Simulation summary

compound & symmetry & case & functional & remark & result \\
\hline
IrPdPt & C2/m & - & r2SCAN & - & ε$_2$ at 0.5 eV excluding the intraband (Drude) term 204; ε$_2$ at 0.75 eV excluding the intraband (Drude) term 129; ε$_2$ at 1 eV excluding the intraband (Drude) term 99; ε$_2$ at 1.25 eV excluding the intraband (Drude) term 68; ε$_2$ at 1.5 eV excluding the intraband (Drude) term 48; ε$_2$ at 2 eV excluding the intraband (Drude) term 28 \\
CsKSn2O3 & R-3m & - & HSE06 & - & theoretical VBM–CBM gap 1.74 eV \\
AlPd$_2$ & Pnma & on the r2SCAN structure & RPA & - & enthalpy of formation -0.85 eV/atom \\
Cd2OS & Cm & - & HSE06+SOC & - & intrinsic thermopower at 900 K -464 μV/K \\
CsCuNpTe3 & Cmcm & - & r²SCAN+rVV10 & - & energy above the convex hull 0.0 meV/atom; cohesive energy E$_c$ 3.91 eV/atom; D$_{calc}$ 6.55 g/cm3; ΔH$_f$ (incl. SOC) -1.013 eV/atom \\
P42/nmc Nb4O5(100) on F-43m BeS(110) & - & - & r²SCAN+rVV10 & this method failed a lab check: work of separation & ideal work of separation 2.15 J m⁻² \\
AuMg$_3$(0001) & P$\bar{3}$c1 & terminated by 3 Mg over Mg & r2SCAN & - & shift of the outer Mg atoms toward the vacuum, relative to the slab midplane -0.06 angstrom \\
AuRbTe & Pmma & - & r²SCAN+rVV10 & - & lattice vibrational free energy at 50 K 12 meV/atom; lattice vibrational free energy at 100 K 1 meV/atom; lattice vibrational free energy at 200 K -36 meV/atom; lattice vibrational free energy at 298 K -85 meV/atom; lattice vibrational free energy at 600 K -280 meV/atom; lattice vibrational free energy at 1000 K -600 meV/atom \\
CsCu$_3$S$_4$Ti & P2$_1$/m & - & r2SCAN & - & electron density-of-states effective mass 5.9 m₀; effective conduction band density of states (300 K) 3.6e+20 cm⁻³; CB1–CB2 separation 0.00 eV; hole effective mass m$_h$* 1.3 m₀; hole density-of-states effective mass 2.8 m₀; N$_v$ at 300 K 1.2e+20 cm⁻³ \\
C10H5BrO3 & P-1 & - & r²SCAN+rVV10 & - & 45 component of the elastic stiffness tensor in Voigt notation -1.8 GPa; 46 component of the elastic stiffness tensor in Voigt notation -2.1 GPa; 56 component of the elastic stiffness tensor in Voigt notation 2.4 GPa \\
HoO$_6$ReSr$_2$ & Fm$\bar{3}$m & - & r2SCAN & - & bare plasma frequency ω$_{pl}$ 2.03 eV; Fermi velocity v$_F$ (rms) 2.62 ×10⁵ m/s; figure of merit ρ$_{0λ}$ 32.5 ×10⁻¹⁶ Ω m²; transport spin polarization 100 % \\
Br$_6$HgNi$_2$ & P$\bar{3}$1m & - & r²SCAN+U+rVV10 & - & CBM effective mass 20.00 m₀ \\
Se$_3$Ta$_2$ & P2$_1$/m & +3% biaxial strain in the (001) plane & WC & - & near-Fermi-level density of states (DOS, window half-width ≈ 0.2 eV) 0.440 states/eV per atom \\
tetragonal NiF$_2$ (110) with a tetragonal BAsO$_4$ (100) overlayer & - & - & r²SCAN+rVV10 & - & ideal work of separation 0.90 J m⁻²; closest atomic contact across the interface 1.45 angstrom; dipole-induced potential shift at the interface 0.41 eV \\
Zr3SiP & Cmcm & - & HISS & - & near-Fermi-level density of states (DOS, window half-width ≈ 0.2 eV) 0.464 states/eV per atom \\
triclinic HfZrO$_4$ (001) [baddeleyite (001)] with a cubic Si (110) overlayer & - & - & r²SCAN+rVV10 & - & ideal work of separation 1.85 J m⁻²; closest atomic contact across the interface 1.70 angstrom \\
cubic CuBr (100) on top of cubic AlAs (100), lattice match 2 & - & - & HSE06 & not checked against measurements & VBO (film − the substrate) 0.45 eV; CBO (film − the substrate) 0.66 eV \\
Ni$_4$P$_4$TiZr$_2$ & Pm & - & r2SCAN & - & ρλ along the worst axis 123 ×10⁻¹⁶ Ω m² \\
BaCu$_2$O$_4$Sr & Amm2 & at 600 K & r2SCAN & - & phonon frequency at which cumulative κ$_{lat}$ reaches 50% of the total 59 cm-1; phonon frequency at which cumulative κ$_{lat}$ reaches 90% of the total 287 cm-1 \\
Ag$_6$ScSi$_2$ & P4/mmm & - & r2SCAN & - & NN Si–Si separation 2.23 angstrom; NN Ag–Si separation 2.55 angstrom; NN Ag–Ag separation 2.85 angstrom; NN Sc–Si separation 3.06 angstrom \\
KC3O5N4H & P-1 & - & r2SCAN & without LO-TO splitting & highest phonon wavenumber at q = 0 (without LO–TO splitting) 3246 cm-1 \\
As$_2$AuBa$_2$ & C2/m & - & r²SCAN+rVV10 & - & n(As 4p) per atom summed over filled states 4.4; As 4p-band center vs. E$_F$ (occupied states) -2.58 eV \\
KCu4AsS4 & P21 & - & r²SCAN0 & - & theoretical VBM–CBM gap 3.33 eV \\
Ni$_3$RhTa$_2$ & R$\bar{3}$m & - & SevenNet-l3i5 (machine-learned potential) & - & C$_{44}$ 67.38 GPa; VRH Poisson's ratio 0.364; v$_L$ (polycrystal) 4.905 km s⁻¹; polycrystalline shear wave velocity 2.269 km s⁻¹; θ$_D$ from the mean sound velocity 317.5 K \\